silver palladium rhodium fluoride (AgPdRhF6) in P42nm, #102 by r²SCAN -> m*_DOS (electrons) 8.8 m_0, effective conduction band density of states (300 K) 6.5e+20 cm^-3, gap to the next-higher conduction band in the same spin channel 0.00 eV, effective mass (holes) 16 m_0, density of states effective mass of holes 15 m_0, effective DOS Nv (T = 300 K) 1.4e+21 cm^-3
Ba3ZnRuIrO9 in P-3m1, #164 by r²SCAN -> m*_DOS (electrons) 6.9 m_0, effective conduction band density of states (300 K) 4.5e+20 cm^-3, gap to the next-higher conduction band in the same spin channel 0.00 eV, effective mass (holes) 6.7 m_0, density of states effective mass of holes 5.5 m_0, effective DOS Nv (T = 300 K) 3.2e+20 cm^-3
GdVO4 in I41/amd by r²SCAN -> m*_DOS (electrons) 1.2 m_0, effective conduction band density of states (300 K) 3.4e+19 cm^-3, gap to the next-higher conduction band in the same spin channel 0.63 eV, effective mass (holes) 4.7 m_0, density of states effective mass of holes 7.5 m_0, effective DOS Nv (T = 300 K) 5.1e+20 cm^-3
TlHoGeCl6 in P312, #149 by r2SCAN+rVV10 -> m*_DOS (electrons) 3.9 m_0, effective conduction band density of states (300 K) 2e+20 cm^-3, energy difference between the first and second conduction bands 0.16 eV, effective mass (holes) 2.1 m_0, density of states effective mass of holes 2.0 m_0, effective DOS Nv (T = 300 K) 7.1e+19 cm^-3
potassium mercury platinum chloride (K2Hg2PtCl8) in C2/m, #12 by r2SCAN+rVV10 -> m*_DOS (electrons) 0.90 m_0, effective conduction band density of states (300 K) 2.1e+19 cm^-3, energy difference between the first and second conduction bands 0.59 eV, effective mass (holes) 12 m_0, density of states effective mass of holes 15 m_0, effective DOS Nv (T = 300 K) 1.5e+21 cm^-3
barium lanthanum zinc selenide (Ba2LaZnSe5) in Cmc21, #36 by r2SCAN+rVV10 -> m*_DOS (electrons) 5.7 m_0, effective conduction band density of states (300 K) 3.4e+20 cm^-3, gap to the next-higher conduction band in the same spin channel 0.00 eV, effective mass (holes) 1.6 m_0, density of states effective mass of holes 1.9 m_0, effective DOS Nv (T = 300 K) 6.7e+19 cm^-3
calcium iron oxide (CaFe3O5) in Cmcm, #63 by r2SCAN+U -> m*_DOS (electrons) 18 m_0, effective conduction band density of states (300 K) 1.9e+21 cm^-3, gap to the next-higher conduction band in the same spin channel 0.00 eV, effective mass (holes) 10 m_0, density of states effective mass of holes 9.6 m_0, effective DOS Nv (T = 300 K) 7.5e+20 cm^-3
CsHoS2 in R-3m by r2SCAN+rVV10 -> m*_DOS (electrons) 1.1 m_0, effective conduction band density of states (300 K) 3e+19 cm^-3, energy difference between the first and second conduction bands 2.04 eV, effective mass (holes) 0.92 m_0, density of states effective mass of holes 1.9 m_0, effective DOS Nv (T = 300 K) 6.4e+19 cm^-3
Na5LiO2Se in P4/mmm, #123 by r²SCAN -> m*_DOS (electrons) 0.40 m_0, effective conduction band density of states (300 K) 6.3e+18 cm^-3, energy difference between the first and second conduction bands 2.85 eV, effective mass (holes) 2.3 m_0, density of states effective mass of holes 4.5 m_0, effective DOS Nv (T = 300 K) 2.4e+20 cm^-3
SrAcAgS3 in Cmcm by r2SCAN+rVV10 -> m*_DOS (electrons) 0.94 m_0, effective conduction band density of states (300 K) 2.3e+19 cm^-3, energy difference between the first and second conduction bands 0.23 eV, effective mass (holes) 1.8 m_0, density of states effective mass of holes 2.4 m_0, effective DOS Nv (T = 300 K) 9.3e+19 cm^-3
AcTcO4F2 in P1, #1 by r²SCAN -> m*_DOS (electrons) 10 m_0, effective conduction band density of states (300 K) 8.5e+20 cm^-3, energy difference between the first and second conduction bands 0.02 eV, effective mass (holes) 7.4 m_0, density of states effective mass of holes 13 m_0, effective DOS Nv (T = 300 K) 1.2e+21 cm^-3
Ba2Ag2TeSe2 in C2/m, #12 by r2SCAN+rVV10 -> m*_DOS (electrons) 0.26 m_0, effective conduction band density of states (300 K) 3.3e+18 cm^-3, energy difference between the first and second conduction bands 1.39 eV, effective mass (holes) 0.60 m_0, density of states effective mass of holes 1.9 m_0, effective DOS Nv (T = 300 K) 6.3e+19 cm^-3
basic mercury(II) sulfate in P31, #144 by r²SCAN -> m*_DOS (electrons) 0.39 m_0, effective conduction band density of states (300 K) 6e+18 cm^-3, energy difference between the first and second conduction bands 1.40 eV, effective mass (holes) 2.9 m_0, density of states effective mass of holes 5.7 m_0, effective DOS Nv (T = 300 K) 3.4e+20 cm^-3
thallium protactinium neptunium selenide (Tl2PaNp2Se6) in C2/m, #12 by r2SCAN+rVV10 -> m*_DOS (electrons) 5.6 m_0, effective conduction band density of states (300 K) 3.3e+20 cm^-3, gap to the next-higher conduction band in the same spin channel 0.01 eV, density of states effective mass of holes 15 m_0, effective DOS Nv (T = 300 K) 1.4e+21 cm^-3, ΔE to next VB (same spin) 0.57 eV
Ba3Lu2O5F2 in I4/mmm by r²SCAN -> m*_DOS (electrons) 0.55 m_0, effective conduction band density of states (300 K) 1e+19 cm^-3, energy difference between the first and second conduction bands 0.15 eV, effective mass (holes) 1.7 m_0, density of states effective mass of holes 5.3 m_0, effective DOS Nv (T = 300 K) 3.1e+20 cm^-3
CaMgAsBr in R-3m, #166 by r2SCAN+rVV10 -> m*_DOS (electrons) 1.4 m_0, effective conduction band density of states (300 K) 4.2e+19 cm^-3, energy difference between the first and second conduction bands 0.46 eV, effective mass (holes) 1.2 m_0, density of states effective mass of holes 2.8 m_0, effective DOS Nv (T = 300 K) 1.2e+20 cm^-3
monoclinic RbH2PO4 in P21/m by r²SCAN -> m*_DOS (electrons) 0.50 m_0, effective conduction band density of states (300 K) 8.8e+18 cm^-3, energy difference between the first and second conduction bands 2.22 eV, effective mass (holes) 5.3 m_0, density of states effective mass of holes 5.8 m_0, effective DOS Nv (T = 300 K) 3.5e+20 cm^-3
C11H16Cu3N6OS3 in P-1, #2 by r2SCAN+rVV10 -> m*_DOS (electrons) 14 m_0, effective conduction band density of states (300 K) 1.3e+21 cm^-3, gap to the next-higher conduction band in the same spin channel 0.37 eV, effective mass (holes) 2.9 m_0, mh* (∥ layers) 1.9 m_0, density of states effective mass of holes 6.6 m_0
Ti2VO3(PO4) in P1, #1 by r2SCAN+U -> m*_DOS (electrons) 9.7 m_0, effective conduction band density of states (300 K) 7.5e+20 cm^-3, gap to the next-higher conduction band in the same spin channel 0.01 eV, density of states effective mass of holes 30 m_0, effective DOS Nv (T = 300 K) 4.1e+21 cm^-3, ΔE to next VB (same spin) 0.25 eV
KHgI3·H2O in Pna21 by r2SCAN+rVV10 -> m*_DOS (electrons) 0.33 m_0, effective conduction band density of states (300 K) 4.7e+18 cm^-3, energy difference between the first and second conduction bands 0.13 eV, effective mass (holes) 1.1 m_0, density of states effective mass of holes 1.2 m_0, effective DOS Nv (T = 300 K) 3.2e+19 cm^-3
AgBiSe2 in P-3m1 by r2SCAN+rVV10 -> m*_DOS (electrons) 0.24 m_0, effective conduction band density of states (300 K) 3e+18 cm^-3, energy difference between the first and second conduction bands 1.57 eV, effective mass (holes) 0.47 m_0, density of states effective mass of holes 2.9 m_0, effective DOS Nv (T = 300 K) 1.2e+20 cm^-3
Ca6P3N in R-3, #148 by r2SCAN+rVV10 -> m*_DOS (electrons) 0.31 m_0, effective conduction band density of states (300 K) 4.4e+18 cm^-3, energy difference between the first and second conduction bands 0.63 eV, effective mass (holes) 2.6 m_0, density of states effective mass of holes 4.6 m_0, effective DOS Nv (T = 300 K) 2.4e+20 cm^-3
cesium tetragermanate in P63/m, #176 by r²SCAN -> m*_DOS (electrons) 0.38 m_0, effective conduction band density of states (300 K) 5.9e+18 cm^-3, energy difference between the first and second conduction bands 1.84 eV, effective mass (holes) 3.6 m_0, density of states effective mass of holes 7.9 m_0, effective DOS Nv (T = 300 K) 5.6e+20 cm^-3
yttrium magnesium chromium sulfide (YMg2Cr3S8) in R-3m, #166 by r²SCAN -> m*_DOS (electrons) 3.7 m_0, effective conduction band density of states (300 K) 1.8e+20 cm^-3, gap to the next-higher conduction band in the same spin channel 0.06 eV, effective mass (holes) 3.8 m_0, density of states effective mass of holes 9.2 m_0, effective DOS Nv (T = 300 K) 7e+20 cm^-3
sodium silver mercury chloride (Na2Ag2HgCl6) in C2/m, #12 by r2SCAN+rVV10 -> m*_DOS (electrons) 0.52 m_0, effective conduction band density of states (300 K) 9.5e+18 cm^-3, energy difference between the first and second conduction bands 2.49 eV, effective mass (holes) 2.3 m_0, density of states effective mass of holes 4.1 m_0, effective DOS Nv (T = 300 K) 2.1e+20 cm^-3
Ba2CdPoO6 in Fm-3m by r²SCAN -> m*_DOS (electrons) 0.18 m_0, effective conduction band density of states (300 K) 1.8e+18 cm^-3, energy difference between the first and second conduction bands 5.00 eV, effective mass (holes) 0.84 m_0, density of states effective mass of holes 5.7 m_0, effective DOS Nv (T = 300 K) 3.4e+20 cm^-3
C6H12CuN4OS2 in Cc by r2SCAN+rVV10 -> m*_DOS (electrons) 16 m_0, effective conduction band density of states (300 K) 1.7e+21 cm^-3, gap to the next-higher conduction band in the same spin channel 0.00 eV, energy distance to the bottom of the conduction band of opposite spin 2.71 eV, effective mass (holes) 26 m_0, density of states effective mass of holes 9.6 m_0
cesium actinium bismuth oxide (Cs3AcBi2O6) in P-3m1, #164 by r2SCAN+rVV10 -> m*_DOS (electrons) 2.2 m_0, effective conduction band density of states (300 K) 8.5e+19 cm^-3, energy difference between the first and second conduction bands 0.54 eV, effective mass (holes) 1.9 m_0, density of states effective mass of holes 4.3 m_0, effective DOS Nv (T = 300 K) 2.2e+20 cm^-3
C14H28N2O6 in P-1, #2 by r2SCAN+rVV10 -> m*_DOS (electrons) 17 m_0, effective conduction band density of states (300 K) 1.8e+21 cm^-3, energy difference between the first and second conduction bands 0.12 eV, effective mass (holes) 5.1 m_0, density of states effective mass of holes 8.3 m_0, effective DOS Nv (T = 300 K) 6e+20 cm^-3
BaAg(SeO4)2 in P-1 by r²SCAN -> m*_DOS (electrons) 15 m_0, effective conduction band density of states (300 K) 1.5e+21 cm^-3, gap to the next-higher conduction band in the same spin channel 2.57 eV, effective mass (holes) 6.1 m_0, density of states effective mass of holes 7.5 m_0, effective DOS Nv (T = 300 K) 5.2e+20 cm^-3
rubidium thallium zinc bromide (RbTl2ZnBr5) in I4/mcm, #140 by r2SCAN+rVV10 -> m*_DOS (electrons) 1.1 m_0, effective conduction band density of states (300 K) 2.7e+19 cm^-3, energy difference between the first and second conduction bands 0.14 eV, effective mass (holes) 1.3 m_0, density of states effective mass of holes 7.0 m_0, effective DOS Nv (T = 300 K) 4.6e+20 cm^-3
lithium titanium fluoride (Li3TiF8) in Cmcm, #63 by r²SCAN -> m*_DOS (electrons) 6.3 m_0, effective conduction band density of states (300 K) 4e+20 cm^-3, gap to the next-higher conduction band in the same spin channel 0.14 eV, energy distance to the bottom of the conduction band of opposite spin 3.22 eV, effective mass (holes) 7.0 m_0, density of states effective mass of holes 6.0 m_0